Simulation summary

## S0.58As0.42 glass
r2SCAN+rVV10 results
remark: a learned potential made the glass
harmonic cV at 500 K: 0.480 J/g·K
harmonic cV at 600 K: 0.485 J/g·K

## glassy Fe0.61B0.31Zr0.08
DFT-r2SCAN results
remark: a learned potential made the glass
harmonic cV at 100 K: 0.219 J/g·K
harmonic cV at 150 K: 0.320 J/g·K
harmonic cV at 200 K: 0.387 J/g·K
harmonic cV at 250 K: 0.431 J/g·K
harmonic cV at 300 K: 0.460 J/g·K
harmonic cV at 400 K: 0.496 J/g·K

## Te0.64Ge0.21In0.15 glass
r2SCAN+rVV10 results
remark: a learned potential made the glass
harmonic cV at 100 K: 0.177 J/g·K
harmonic cV at 150 K: 0.197 J/g·K
harmonic cV at 200 K: 0.206 J/g·K
harmonic cV at 250 K: 0.210 J/g·K
harmonic cV at 300 K: 0.213 J/g·K
harmonic cV at 400 K: 0.215 J/g·K

## glassy Fe0.56Co0.2Zr0.13B0.11
DFT-r2SCAN results
remark: a learned potential made the glass
harmonic cV at 500 K: 0.426 J/g·K
harmonic cV at 600 K: 0.432 J/g·K

## Ti0.5Hf0.25La0.25O1.88 glass
r2SCAN+rVV10 results
remark: a learned potential made the glass
harmonic cV at 100 K: 0.169 J/g·K
harmonic cV at 150 K: 0.255 J/g·K
harmonic cV at 200 K: 0.322 J/g·K
harmonic cV at 250 K: 0.372 J/g·K
harmonic cV at 300 K: 0.408 J/g·K
harmonic cV at 400 K: 0.454 J/g·K

## amorphous Ni82B6P6Si6
DFT-r2SCAN results
remark: a learned potential made the glass
harmonic cV at 500 K: 0.456 J/g·K
harmonic cV at 600 K: 0.462 J/g·K

## amorphous Ge39Se40Te21
r2SCAN+rVV10 results
remark: a learned potential made the glass
harmonic cV at 100 K: 0.205 J/g·K
harmonic cV at 150 K: 0.242 J/g·K
harmonic cV at 200 K: 0.259 J/g·K
harmonic cV at 250 K: 0.269 J/g·K
harmonic cV at 300 K: 0.274 J/g·K
harmonic cV at 400 K: 0.280 J/g·K

## amorphous Ta78Y22 oxide
r2SCAN+rVV10 results
remark: a learned potential made the glass
harmonic cV at 500 K: 0.367 J/g·K
harmonic cV at 600 K: 0.380 J/g·K

## amorphous Ta60Zr32Si8 oxide
r2SCAN+rVV10 results
remark: a learned potential made the glass
harmonic cV at 500 K: 0.407 J/g·K
harmonic cV at 600 K: 0.423 J/g·K

## HfSiZrOx glass (Hf:Si:Zr = 81:10:9)
r2SCAN+rVV10 results
remark: a learned potential made the glass
harmonic cV at 500 K: 0.352 J/g·K
harmonic cV at 600 K: 0.364 J/g·K

## amorphous Al32Zn25P23B20 oxide
r2SCAN+rVV10 results
remark: a learned potential made the glass
harmonic cV at 500 K: 0.866 J/g·K
harmonic cV at 600 K: 0.918 J/g·K

## Zr0.36Ta0.3Ge0.22Te0.12O2.15 glass
r2SCAN+rVV10 results
remark: a learned potential made the glass
harmonic cV at 500 K: 0.452 J/g·K
harmonic cV at 600 K: 0.469 J/g·K

## amorphous In42Zn35Ga23 oxide
r2SCAN+rVV10 results
remark: a learned potential made the glass
harmonic cV at 100 K: 0.194 J/g·K
harmonic cV at 150 K: 0.278 J/g·K
harmonic cV at 200 K: 0.343 J/g·K
harmonic cV at 250 K: 0.389 J/g·K
harmonic cV at 300 K: 0.423 J/g·K
harmonic cV at 400 K: 0.464 J/g·K

## hafnium zirconium oxide glass (Hf0.63Zr0.37O2)
r2SCAN+rVV10 results
remark: a learned potential made the glass
harmonic cV at 500 K: 0.375 J/g·K
harmonic cV at 600 K: 0.388 J/g·K

## silicon-boron-carbon-nitrogen glass (11 at.% Si, 26 at.% B, 54 at.% C and 9 at.% N, density 2.165 g/cm³)
r2SCAN+rVV10 results
remark: a learned potential made the glass
harmonic cV at 100 K: 0.182 J/g·K
harmonic cV at 150 K: 0.355 J/g·K
harmonic cV at 200 K: 0.532 J/g·K
harmonic cV at 250 K: 0.700 J/g·K
harmonic cV at 300 K: 0.850 J/g·K
harmonic cV at 400 K: 1.09 J/g·K

## Hf0.54Zr0.33Al0.13O1.94 glass
r2SCAN+rVV10 results
remark: a learned potential made the glass
harmonic cV at 100 K: 0.133 J/g·K
harmonic cV at 150 K: 0.205 J/g·K
harmonic cV at 200 K: 0.263 J/g·K
harmonic cV at 250 K: 0.307 J/g·K
harmonic cV at 300 K: 0.339 J/g·K
harmonic cV at 400 K: 0.380 J/g·K

## Ti0.59Pb0.41O1.59 glass
r2SCAN+rVV10 results
remark: a learned potential made the glass
harmonic cV at 500 K: 0.420 J/g·K
harmonic cV at 600 K: 0.433 J/g·K

## La0.59Hf0.41O1.71 glass
r2SCAN+rVV10 results
remark: a learned potential made the glass
harmonic cV at 100 K: 0.146 J/g·K
harmonic cV at 150 K: 0.207 J/g·K
harmonic cV at 200 K: 0.251 J/g·K
harmonic cV at 250 K: 0.281 J/g·K
harmonic cV at 300 K: 0.302 J/g·K
harmonic cV at 400 K: 0.327 J/g·K

## amorphous B61Si28Zr11 oxide
r2SCAN+rVV10 results
remark: a learned potential made the glass
harmonic cV at 100 K: 0.285 J/g·K
harmonic cV at 150 K: 0.421 J/g·K
harmonic cV at 200 K: 0.538 J/g·K
harmonic cV at 250 K: 0.641 J/g·K
harmonic cV at 300 K: 0.729 J/g·K
harmonic cV at 400 K: 0.869 J/g·K

## silicon magnesium barium aluminum oxynitride glass (Si0.62Mg0.17Ba0.11Al0.1O1.215N0.304)
r2SCAN+rVV10 results
remark: a learned potential made the glass
harmonic cV at 100 K: 0.227 J/g·K
harmonic cV at 150 K: 0.356 J/g·K
harmonic cV at 200 K: 0.465 J/g·K
harmonic cV at 250 K: 0.555 J/g·K
harmonic cV at 300 K: 0.629 J/g·K
harmonic cV at 400 K: 0.737 J/g·K

## tungsten-boron glass (60 at.% W and 40 at.% B)
DFT-r2SCAN results
remark: a learned potential made the glass
harmonic cV at 100 K: 0.0975 J/g·K
harmonic cV at 150 K: 0.127 J/g·K
harmonic cV at 200 K: 0.148 J/g·K
harmonic cV at 250 K: 0.164 J/g·K
harmonic cV at 300 K: 0.175 J/g·K
harmonic cV at 400 K: 0.190 J/g·K

## Al0.76Zr0.19Ti0.05Ox glass
r2SCAN+rVV10 results
remark: a learned potential made the glass
harmonic cV at 500 K: 0.836 J/g·K
harmonic cV at 600 K: 0.877 J/g·K

## S0.62Si0.23Te0.1Sb0.05 glass
r2SCAN+rVV10 results
remark: a learned potential made the glass
harmonic cV at 100 K: 0.267 J/g·K
harmonic cV at 150 K: 0.347 J/g·K
harmonic cV at 200 K: 0.403 J/g·K
harmonic cV at 250 K: 0.442 J/g·K
harmonic cV at 300 K: 0.469 J/g·K
harmonic cV at 400 K: 0.500 J/g·K

## indium tin oxide glass (Sn/(In+Sn) = 0.17)
r2SCAN+rVV10 results
remark: a learned potential made the glass
harmonic cV at 500 K: 0.417 J/g·K
harmonic cV at 600 K: 0.428 J/g·K